O₈Ti₃W (C2/m, no. 12) / r2SCAN / volume of the unit cell (Z = 2): 258.0 Å³